{"formula": "Zr₄Sn₃HfN₂", "sg": "Fmmm", "xc": "MACE-MPA-0 (machine-learned potential)", "cell volume [Å³]": 801.7, "number of atoms in the cell": 40}
{"formula": "Tl₂CaPo₄", "sg": "I4/mmm", "xc": "DFT (PBEsol)", "cell volume V [Å³]": 485.8, "number of atoms in the cell": 14}
{"formula": "PbAu₃La₄", "sg": "Pmm2", "xc": "HSE06 hybrid DFT", "unit cell volume (8 atoms) [Å³]": 235.8}
{"formula": "GaLa₃O₆", "sg": "Cmc2₁", "xc": "r²SCANh", "cell volume [Å³]": 629.6, "number of atoms in the cell": 40}
{"formula": "In3GaSb4", "sg": "P-43m", "xc": "MACE-MPA-0+D3(BJ) (machine-learned potential)", "volume of the unit cell (8 atoms) [Å³]": 265.1}
{"formula": "AlNaCs₂H₆", "sg": "Fm3̄m", "xc": "r2SCAN meta-GGA", "volume of the unit cell (Z = 4) [Å³]": 634.0}
{"formula": "GaInPAs", "sg": "P3m1", "xc": "GFN1-xTB (tight binding)", "unit-cell volume [Å³]": 293.5, "number of formula units Z": 3, "volume per atom [Å³]": 24.46}
{"formula": "GaAlCu₆", "sg": "Pmm2", "xc": "DFT (PBEsol)", "unit cell volume [Å³]": 96.11, "number of formula units Z": 1}
{"formula": "Si", "sg": "R-3m", "xc": "PET-OMAD-S (machine-learned potential)", "unit-cell volume (hexagonal axes, 9 atoms) [Å³]": 125.8}
{"formula": "CoTaSi", "sg": "Pnma", "xc": "r2SCAN meta-GGA", "unit cell volume [Å³]": 156.1, "number of formula units Z": 4}
{"formula": "ScAsTe", "sg": "P4/nmm", "xc": "MACE-MPA-0 (machine-learned potential)", "unit cell volume [Å³]": 131.8, "number of atoms in the cell": 6}
{"formula": "lithium aluminum disulfide", "sg": "I4̄2d", "xc": "HSE06 hybrid DFT", "volume of the conventional unit cell (Z = 4) [Å³]": 315.7}